formula & space group & theory & result \\
\hline
monoclinic CuAgAu3 & C2/m & r2SCAN meta-GGA & interband imaginary permittivity ε″ at 3 eV 6.9; interband imaginary permittivity ε″ at 5 eV 4.4 \\
SrGa2 & P6/mmm & r2SCAN meta-GGA & interband imaginary permittivity ε″ at 3 eV 15; interband imaginary permittivity ε″ at 5 eV 6.5 \\
tetragonal Ir3ZnGa2 & P4/mmm & r2SCAN meta-GGA & interband imaginary permittivity ε″ at 3 eV 13; interband imaginary permittivity ε″ at 5 eV 6.5 \\
hexagonal Sc4AuC2As & P-6m2 & r2SCAN meta-GGA & interband imaginary permittivity ε″ at 3 eV 9.7; interband imaginary permittivity ε″ at 5 eV 7.3 \\
rhombohedral Sr2CaCu9 & R-3m & r2SCAN meta-GGA & interband imaginary permittivity ε″ at 0.5 eV 102; interband imaginary permittivity ε″ at 0.75 eV 68; interband imaginary permittivity ε″ at 1 eV 38; interband imaginary permittivity ε″ at 1.25 eV 21; interband imaginary permittivity ε″ at 1.5 eV 19; interband imaginary permittivity ε″ at 2 eV 9.0 \\
ZrRh2Si2 & I4/mmm & r2SCAN meta-GGA & interband imaginary permittivity ε″ at 3 eV 12; interband imaginary permittivity ε″ at 5 eV 9.1 \\
Hf2TiTaN & P4/mmm & r2SCAN meta-GGA & interband imaginary permittivity ε″ at 0.5 eV 42; interband imaginary permittivity ε″ at 0.75 eV 37; interband imaginary permittivity ε″ at 1 eV 30; interband imaginary permittivity ε″ at 1.25 eV 28; interband imaginary permittivity ε″ at 1.5 eV 26; interband imaginary permittivity ε″ at 2 eV 21 \\
orthorhombic YRhSn2 & Cmcm & r2SCAN meta-GGA & interband imaginary permittivity ε″ at 0.5 eV 26; interband imaginary permittivity ε″ at 0.75 eV 32; interband imaginary permittivity ε″ at 1 eV 21; interband imaginary permittivity ε″ at 1.25 eV 26; interband imaginary permittivity ε″ at 1.5 eV 22; interband imaginary permittivity ε″ at 2 eV 18 \\
tetragonal Ca3Ni4Si4N3 & I4/mmm & r2SCAN meta-GGA & interband imaginary permittivity ε″ at 0.5 eV 68; interband imaginary permittivity ε″ at 0.75 eV 30; interband imaginary permittivity ε″ at 1 eV 16; interband imaginary permittivity ε″ at 1.25 eV 15; interband imaginary permittivity ε″ at 1.5 eV 8.6; interband imaginary permittivity ε″ at 2 eV 6.8 \\
orthorhombic LaPdSn3 & Cmmm & r2SCAN meta-GGA & interband imaginary permittivity ε″ at 3 eV 15; interband imaginary permittivity ε″ at 5 eV 7.8 \\
HfZrRh2Cu2In2 & P-4m2 & r2SCAN meta-GGA & interband imaginary permittivity ε″ at 3 eV 14; interband imaginary permittivity ε″ at 5 eV 10 \\
Y5Bi4Se & I4/m & r²SCAN+rVV10 & interband imaginary permittivity ε″ at 0.5 eV 2.2; interband imaginary permittivity ε″ at 0.75 eV 1.3; interband imaginary permittivity ε″ at 1 eV 2.9; interband imaginary permittivity ε″ at 1.25 eV 6.9; interband imaginary permittivity ε″ at 1.5 eV 7.6; interband imaginary permittivity ε″ at 2 eV 11 \\
orthorhombic ZrAuGe & Pnma & r2SCAN meta-GGA & interband imaginary permittivity ε″ at 0.5 eV 45; interband imaginary permittivity ε″ at 0.75 eV 33; interband imaginary permittivity ε″ at 1 eV 23; interband imaginary permittivity ε″ at 1.25 eV 21; interband imaginary permittivity ε″ at 1.5 eV 22; interband imaginary permittivity ε″ at 2 eV 22 \\
tetragonal SrAuZn2Al & I4mm & r2SCAN meta-GGA & interband imaginary permittivity ε″ at 3 eV 5.7; interband imaginary permittivity ε″ at 5 eV 4.2 \\
orthorhombic Y2Zn3Ge4 & Cmce & r2SCAN meta-GGA & interband imaginary permittivity ε″ at 3 eV 19; interband imaginary permittivity ε″ at 5 eV 8.3 \\
rhombohedral Eu2NH & R-3m & r2SCAN meta-GGA & interband imaginary permittivity ε″ at 3 eV 3.1; interband imaginary permittivity ε″ at 5 eV 4.7 \\